Calculated properties

Q: What does r2SCAN give for MnFePt$_{2}$ (Cmmm)?
A: The states at Fermi level with spin-orbit coupling is 0.51 per eV per atom and the cohesive energy with spin-orbit coupling is 5.03 eV/atom.

Task: estimate the r2SCAN result for Pd$_{4}$InSb$_{3}$ (Imm2).
Answer: states at Fermi level with spin-orbit coupling 0.38 per eV per atom

Q: What does r2SCAN give for thallium metal (Fm$\bar{3}$m)?
A: The states at Fermi level with spin-orbit coupling is 0.54 per eV per atom.

Q: What does r²SCAN+rVV10 give for Ag$_{2}$Te$_{3}$ (R$\bar{3}$m)?
A: The states at Fermi level with spin-orbit coupling is 0.57 per eV per atom.

Q: What does r²SCAN+rVV10 give for Tl4Se2S (Cmcm)?
A: The states at Fermi level with spin-orbit coupling is 0.04 per eV per atom.

Q: What does r2SCAN give for PdAu$_{8}$Al$_{6}$ (R$\bar{3}$)?
A: The states at Fermi level with spin-orbit coupling is 0.29 per eV per atom.

Task: estimate the r2SCAN result for Pt$_{5}$Ga$_{2}$Al (Pbam).
Answer: states at Fermi level with spin-orbit coupling 0.28 per eV per atom

Q: What does r2SCAN give for Ba5AgAu2 (I4/mcm)?
A: The states at Fermi level with spin-orbit coupling is 0.83 per eV per atom.

Task: estimate the r2SCAN result for YAgAu$_{6}$ (C2/m).
Answer: states at Fermi level with spin-orbit coupling 0.35 per eV per atom

Q: What does r2SCAN give for Ba$_{4}$Ag$_{3}$Sn (Pmm2)?
A: The states at Fermi level with spin-orbit coupling is 0.66 per eV per atom.

Task: estimate the r²SCAN+rVV10 result for Na$_{4}$MnPu$_{3}$Se$_{8}$ (R$\bar{3}$m).
Answer: states at Fermi level with spin-orbit coupling 0.56 per eV per atom

Task: estimate the r2SCAN result for Y$_{3}$Co$_{2}$Sn$_{3}$ (Cmcm).
Answer: states at Fermi level with spin-orbit coupling 0.51 per eV per atom

Q: What does r2SCAN give for Nb$_{2}$PtAu$_{2}$ (Immm)?
A: The states at Fermi level with spin-orbit coupling is 0.67 per eV per atom.

Q: What does r2SCAN give for Sc$_{2}$Rh$_{3}$Pt$_{3}$ (Pmmm)?
A: The states at Fermi level with spin-orbit coupling is 0.72 per eV per atom and the cohesive energy with spin-orbit coupling is 5.80 eV/atom.

Task: estimate the r2SCAN result for Sc$_{5}$HfGa$_{3}$ (P6$_{3}$/mcm).
Answer: states at Fermi level with spin-orbit coupling 0.78 per eV per atom

Task: estimate the r2SCAN result for NbMnIrGa (F-43m).
Answer: states at Fermi level with spin-orbit coupling 0.55 per eV per atom

Q: What does r2SCAN give for Cu$_{2}$IrO$_{6}$ (Pnnm)?
A: The states at Fermi level with spin-orbit coupling is 0.53 per eV per atom and the cohesive energy with spin-orbit coupling is 4.04 eV/atom.

Q: What does r2SCAN give for Ti$_{8}$CrSb$_{2}$ (Immm)?
A: The states at Fermi level with spin-orbit coupling is 0.66 per eV per atom.

Q: What does r2SCAN give for ordered HfVGe$_{0.5}$Si$_{0.5}$ (P4mm)?
A: The states at Fermi level with spin-orbit coupling is 0.38 per eV per atom.

Q: What does r2SCAN give for AgIr$_{3}$O$_{9}$ (P2$_{1}$/m)?
A: The states at Fermi level with spin-orbit coupling is 0.58 per eV per atom.

Q: What does r2SCAN give for ZrTi6Sn6 (P6/mmm)?
A: The states at Fermi level with spin-orbit coupling is 0.46 per eV per atom.

Q: What does r2SCAN give for Ca2Rh2Ga3Sn (Cm)?
A: The states at Fermi level with spin-orbit coupling is 0.46 per eV per atom.

Task: estimate the r2SCAN result for AgAu2Zn2 (P4/mbm).
Answer: states at Fermi level with spin-orbit coupling 0.26 per eV per atom

Q: What does r2SCAN give for HfRu2Zn (P4/mmm)?
A: The states at Fermi level with spin-orbit coupling is 0.77 per eV per atom and the cohesive energy with spin-orbit coupling is 5.32 eV/atom.